Simulation summary

Crystal	Space group	Method	Result
Sr3Mg2In9	Immm	r2SCAN meta-GGA	In 5s electron count per atom (filled states) 1.2; normalized first moment of the occupied In 5s projected density of states about EF -5.79 eV; In 5p electron count per atom (filled states) 2.5; normalized first moment of the occupied In 5p projected density of states about EF -2.73 eV
orthorhombic Pd₅In₂Ge	#55	r2SCAN meta-GGA	Pd 4d electron count per atom (filled states) 9.3; normalized first moment of the occupied Pd 4d projected density of states about EF -3.24 eV; In 5s electron count per atom (filled states) 1.1; normalized first moment of the occupied In 5s projected density of states about EF -6.51 eV; In 5p electron count per atom (filled states) 2.0; normalized first moment of the occupied In 5p projected density of states about EF -3.77 eV
In3SnBi4	C2/m	r²SCAN+rVV10	In 5s electron count per atom (filled states) 1.3; normalized first moment of the occupied In 5s projected density of states about EF -4.90 eV; In 5p electron count per atom (filled states) 1.8; Sn 5s electron count per atom (filled states) 1.6; normalized first moment of the occupied Sn 5s projected density of states about EF -6.66 eV; Sn 5p electron count per atom (filled states) 2.4
hexagonal Ti₆GaSn₂	#189	r2SCAN meta-GGA	Ti 3d electron count per atom (filled states) 2.9; normalized first moment of the occupied Ti 3d projected density of states about EF -1.18 eV; Ga 4s electron count per atom (filled states) 1.2; normalized first moment of the occupied Ga 4s projected density of states about EF -6.87 eV; Ga 4p electron count per atom (filled states) 2.8; normalized first moment of the occupied Ga 4p projected density of states about EF -2.23 eV
triclinic TlPuGeS₄	#2	r²SCAN+rVV10	Tl 6s electron count per atom (filled states) 1.9; mean energy of the filled thallium 6s states measured from the valence band edge -4.62 eV; Tl 6p electron count per atom (filled states) 0.8; Pu 6d electron count per atom (filled states) 1.9; Pu 5f electron count per atom (filled states) 5.3; mean energy of the filled plutonium 5f states measured from the valence band edge -0.67 eV
monoclinic Sr₅Ca₃MnFe₇O₂₄	#8	r²SCAN+U	Mn 3d electron count per atom (filled states) 4.8; normalized first moment of the occupied Mn 3d projected density of states about EF -4.00 eV; Fe 3d electron count per atom (filled states) 5.6; normalized first moment of the occupied Fe 3d projected density of states about EF -6.02 eV; O 2p electron count per atom (filled states) 5.1; normalized first moment of the occupied O 2p projected density of states about EF -2.62 eV
monoclinic Ga₂GeBr₈	#12	r²SCAN+rVV10	Ga 4s electron count per atom (filled states) 1.0; mean energy of the filled gallium 4s states measured from the valence band edge -7.60 eV; Ga 4p electron count per atom (filled states) 1.6; Ge 4s electron count per atom (filled states) 2.0; mean energy of the filled germanium 4s states measured from the valence band edge -5.99 eV; Ge 4p electron count per atom (filled states) 1.6
orthorhombic Sr₂PN₃	#63	r2SCAN meta-GGA	P 3p electron count per atom (filled states) 1.3; mean energy of the filled phosphorus 3p states measured from the valence band edge -6.15 eV; N 2p electron count per atom (filled states) 4.6; mean energy of the filled nitrogen 2p states measured from the valence band edge -2.70 eV
tetragonal LiSb₄F₁₃	#82	r2SCAN meta-GGA	Sb 5s electron count per atom (filled states) 1.7; mean energy of the filled antimony 5s states measured from the valence band edge -4.84 eV; Sb 5p electron count per atom (filled states) 1.1; mean energy of the filled antimony 5p states measured from the valence band edge -3.66 eV; F 2p electron count per atom (filled states) 5.6; mean energy of the filled fluorine 2p states measured from the valence band edge -3.23 eV
rhombohedral Ta₂Co₃Au₂	#166	r2SCAN meta-GGA	Ta 5d electron count per atom (filled states) 4.1; normalized first moment of the occupied Ta 5d projected density of states about EF -2.77 eV; Co 3d electron count per atom (filled states) 7.8; normalized first moment of the occupied Co 3d projected density of states about EF -2.23 eV; Au 5d electron count per atom (filled states) 9.6; normalized first moment of the occupied Au 5d projected density of states about EF -4.91 eV
orthorhombic MgVB₃	#63	r2SCAN meta-GGA	V 3d electron count per atom (filled states) 3.9; normalized first moment of the occupied V 3d projected density of states about EF -3.08 eV; B 2p electron count per atom (filled states) 2.8; normalized first moment of the occupied B 2p projected density of states about EF -5.27 eV
tetragonal La₂Ir₃PtAl₄	#115	r2SCAN meta-GGA	La 5d electron count per atom (filled states) 2.1; normalized first moment of the occupied La 5d projected density of states about EF -2.97 eV; La 4f electron count per atom (filled states) 0.2; normalized first moment of the occupied La 4f projected density of states about EF -2.19 eV; Ir 5d electron count per atom (filled states) 8.2; normalized first moment of the occupied Ir 5d projected density of states about EF -2.84 eV
LaMg6Zn2	P4/mmm	r2SCAN meta-GGA	La 5d electron count per atom (filled states) 2.9; normalized first moment of the occupied La 5d projected density of states about EF -1.34 eV; La 4f electron count per atom (filled states) 0.1; normalized first moment of the occupied La 4f projected density of states about EF -0.99 eV; Zn 3d electron count per atom (filled states) 10; normalized first moment of the occupied Zn 3d projected density of states about EF -7.23 eV
hexagonal Pd₂HfGa	#194	r2SCAN meta-GGA	Pd 4d electron count per atom (filled states) 9.2; normalized first moment of the occupied Pd 4d projected density of states about EF -3.84 eV; Hf 5d electron count per atom (filled states) 2.7; normalized first moment of the occupied Hf 5d projected density of states about EF -2.65 eV; Ga 4s electron count per atom (filled states) 1.2; normalized first moment of the occupied Ga 4s projected density of states about EF -6.93 eV
tetragonal Ag₃Zn₄	#139	r2SCAN meta-GGA	Ag 4d electron count per atom (filled states) 9.9; normalized first moment of the occupied Ag 4d projected density of states about EF -5.22 eV; Zn 3d electron count per atom (filled states) 10; normalized first moment of the occupied Zn 3d projected density of states about EF -7.88 eV
cubic LaMgAgAl	#216	r2SCAN meta-GGA	La 5d electron count per atom (filled states) 2.8; normalized first moment of the occupied La 5d projected density of states about EF -2.13 eV; La 4f electron count per atom (filled states) 0.1; normalized first moment of the occupied La 4f projected density of states about EF -1.67 eV; Ag 4d electron count per atom (filled states) 9.8; normalized first moment of the occupied Ag 4d projected density of states about EF -5.06 eV
tetragonal LaPtGa₂Si	#107	r2SCAN meta-GGA	La 5d electron count per atom (filled states) 2.2; normalized first moment of the occupied La 5d projected density of states about EF -2.79 eV; La 4f electron count per atom (filled states) 0.2; normalized first moment of the occupied La 4f projected density of states about EF -1.81 eV; Pt 5d electron count per atom (filled states) 8.9; normalized first moment of the occupied Pt 5d projected density of states about EF -3.98 eV
monoclinic Sr₄RhI₃	#13	r²SCAN+rVV10	Rh 4d electron count per atom (filled states) 9.1; normalized first moment of the occupied Rh 4d projected density of states about EF -1.93 eV; I 5p electron count per atom (filled states) 5.7; normalized first moment of the occupied I 5p projected density of states about EF -5.45 eV
trigonal Th₂CH	#156	r2SCAN meta-GGA	Th 6d electron count per atom (filled states) 2.6; Th 5f electron count per atom (filled states) 0.5; normalized first moment of the occupied Th 5f projected density of states about EF -1.99 eV; C 2p electron count per atom (filled states) 3.0; normalized first moment of the occupied C 2p projected density of states about EF -2.43 eV; H 1s electron count per atom (filled states) 1.1
triclinic C₈H₁₀Br₂Cl₄N₆O₂Pd	#2	r²SCAN+rVV10	N 2p electron count per atom (filled states) 3.4; mean energy of the filled nitrogen 2p states measured from the valence band edge -6.13 eV; H 1s electron count per atom (filled states) 0.5; mean energy of the filled hydrogen 1s states measured from the valence band edge -7.65 eV; Br 4p electron count per atom (filled states) 4.9; mean energy of the filled bromine 4p states measured from the valence band edge -2.74 eV
orthorhombic Rh₅Ga₆	#71	r2SCAN meta-GGA	Rh 4d electron count per atom (filled states) 8.4; normalized first moment of the occupied Rh 4d projected density of states about EF -3.04 eV; Ga 4s electron count per atom (filled states) 1.0; normalized first moment of the occupied Ga 4s projected density of states about EF -7.83 eV; Ga 4p electron count per atom (filled states) 2.0; normalized first moment of the occupied Ga 4p projected density of states about EF -4.47 eV
Y8As3S4	C2/m	r2SCAN meta-GGA	Y 4d electron count per atom (filled states) 2.1; As 4s electron count per atom (filled states) 1.5; normalized first moment of the occupied As 4s projected density of states about EF -11.42 eV; As 4p electron count per atom (filled states) 3.9; normalized first moment of the occupied As 4p projected density of states about EF -3.29 eV; S 3p electron count per atom (filled states) 4.7
monoclinic BiOsSe	#14	r2SCAN meta-GGA	Bi 6s electron count per atom (filled states) 1.8; mean energy of the filled bismuth 6s states measured from the valence band edge -10.97 eV; Bi 6p electron count per atom (filled states) 3.1; mean energy of the filled bismuth 6p states measured from the valence band edge -3.06 eV; Os 5d electron count per atom (filled states) 7.1; mean energy of the filled osmium 5d states measured from the valence band edge -2.32 eV
cubic Gd₂AgHg	#225	r2SCAN meta-GGA	Hg 5d electron count per atom (filled states) 9.8; normalized first moment of the occupied Hg 5d projected density of states about EF -7.84 eV
orthorhombic C₄H₆MnO₅	#33	r²SCAN+U+rVV10	Mn 3d electron count per atom (filled states) 5.2; mean energy of the filled manganese 3d states measured from the valence band edge -2.12 eV; H 1s electron count per atom (filled states) 0.5; mean energy of the filled hydrogen 1s states measured from the valence band edge -5.75 eV; C 2p electron count per atom (filled states) 2.3; mean energy of the filled carbon 2p states measured from the valence band edge -5.83 eV
hexagonal SrMg₆Au₄	#187	r2SCAN meta-GGA	Au 5d electron count per atom (filled states) 9.8; normalized first moment of the occupied Au 5d projected density of states about EF -5.04 eV
orthorhombic Mg₂MoGa₃	#63	r2SCAN meta-GGA	Mo 4d electron count per atom (filled states) 5.8; normalized first moment of the occupied Mo 4d projected density of states about EF -1.87 eV; Ga 4s electron count per atom (filled states) 1.2; normalized first moment of the occupied Ga 4s projected density of states about EF -6.58 eV; Ga 4p electron count per atom (filled states) 2.5; normalized first moment of the occupied Ga 4p projected density of states about EF -3.48 eV
orthorhombic YMoN₂	#62	r2SCAN meta-GGA	Y 4d electron count per atom (filled states) 1.5; normalized first moment of the occupied Y 4d projected density of states about EF -3.52 eV; Mo 4d electron count per atom (filled states) 4.5; normalized first moment of the occupied Mo 4d projected density of states about EF -3.41 eV; N 2p electron count per atom (filled states) 4.1; normalized first moment of the occupied N 2p projected density of states about EF -3.88 eV
rhombohedral K₂Ti(OH)₆	#148	r²SCAN+rVV10	H 1s electron count per atom (filled states) 0.3; mean energy of the filled hydrogen 1s states measured from the valence band edge -5.10 eV
monoclinic lutetium oxyfluoride	#14	r2SCAN meta-GGA	Lu 5d electron count per atom (filled states) 1.1; mean energy of the filled lutetium 5d states measured from the valence band edge -3.00 eV; Lu 4f electron count per atom (filled states) 14; mean energy of the filled lutetium 4f states measured from the valence band edge -1.59 eV; O 2p electron count per atom (filled states) 4.9; mean energy of the filled oxygen 2p states measured from the valence band edge -1.79 eV
MgSbF6	R-3	r2SCAN meta-GGA	Sb 5s electron count per atom (filled states) 1.3; mean energy of the filled antimony 5s states measured from the valence band edge -7.11 eV; Sb 5p electron count per atom (filled states) 0.9; mean energy of the filled antimony 5p states measured from the valence band edge -7.43 eV; F 2p electron count per atom (filled states) 5.7; mean energy of the filled fluorine 2p states measured from the valence band edge -5.52 eV
cubic Cs₈BeZr₆Br₂₀	#225	r²SCAN+rVV10	Cs 5p electron count per atom (filled states) 6.0; mean energy of the filled cesium 5p states measured from the valence band edge -8.75 eV; Zr 4d electron count per atom (filled states) 2.9; mean energy of the filled zirconium 4d states measured from the valence band edge -2.24 eV; Br 4p electron count per atom (filled states) 5.5; mean energy of the filled bromine 4p states measured from the valence band edge -3.63 eV